{"formula": "Rb₃AuH₆", "sg": "I4/mmm, No. 139", "xc": "HSE06", "calculated band gap [eV]": 2.30}
{"formula": "Mg", "sg": "I4/mmm", "case": "(100) surface, ending in half a plane of Mg over Mg", "xc": "r2SCAN", "work function [eV]": 3.61, "observed": "Mg (P63/mmc): work function 3.7 eV (approximate value)"}
{"formula": "Na₂CrPuSe₄", "sg": "P2/m, No. 10", "xc": "r2SCAN", "magnetic moment [μB/atom]": 1.00}
{"formula": "Y₈Ag₂Zn", "sg": "C2/m, No. 12", "xc": "r2SCAN", "states at the Fermi level per eV per atom of its element (Y 4d)": 0.76, "states at the Fermi level per eV per atom of its element (Ag 4d)": 0.045, "states at the Fermi level per eV per atom of its element (Zn 3d)": 0.018}
{"formula": "Sr2Ag5Zn4", "sg": "Fmmm", "xc": "r2SCAN", "quadrupole coupling size (Zn) [MHz]": 12.0, "highest NQR line (Zn) [MHz]": 3.54}
{"formula": "PtGeSeS2", "sg": "C2/m", "xc": "r²SCAN and r²SCAN+rVV10", "static dielectric constant": 8.3}
{"formula": "Zn(BF₄)F", "sg": "C2/c, No. 15", "xc": "r2SCAN", "bulk modulus [GPa]": 33}
{"formula": "Ga2SiTe", "sg": "P-4m2", "xc": "r²SCAN+rVV10", "shear modulus [GPa]": 36, "Young's modulus [GPa]": 91}
{"formula": "TiN on a GaSb(100) substrate", "xc": "r2SCAN", "interface energy [J/m²]": 1.36}
{"formula": "CaYAg₂Ga₄", "sg": "Amm2, No. 38", "xc": "r2SCAN", "resistivity at 300 K [μΩ cm]": 24.8}
{"formula": "YCrGeO5", "sg": "Pbam", "xc": "r²SCAN+U", "density [g/cm³]": 5.52, "energy above competing phases [meV/atom]": -8}
{"formula": "HfRu₂In", "sg": "Fm3̄m, No. 225", "xc": "r2SCAN", "electron-phonon coupling constant λ": 0.449, "electrons' mean free path at 300 K [nm]": 4.153}
{"formula": "Sc8Ru2Pt", "sg": "Imm2", "xc": "r2SCAN", "electrons per atom (filled shells, Sc 3d)": 1.8, "band centre from the Fermi level (filled shells, Sc 3d) [eV]": -1.48, "electrons per atom (filled shells, Ru 4d)": 7.6, "band centre from the Fermi level (filled shells, Ru 4d) [eV]": -2.10, "electrons per atom (filled shells, Pt 5d)": 8.9, "band centre from the Fermi level (filled shells, Pt 5d) [eV]": -3.75}
{"formula": "LiPrP", "sg": "P63/mmc", "xc": "r²SCAN+rVV10", "remark": "4f levels left out", "calculated band gap [eV]": 0.00}
{"formula": "CuAlTeS (111̄)", "sg": "Cc, No. 9", "case": "Te termination above Al, Te and Al, from the bulk band edges", "xc": "r2SCAN", "surface ionization energy [eV]": 5.31}
{"formula": "CaAu2GaAl", "sg": "I-4m2", "case": "on the lattice of CaZn2GaAl", "xc": "HSE06", "density of states within about 0.2 eV of the Fermi level [states/eV per atom]": 0.421}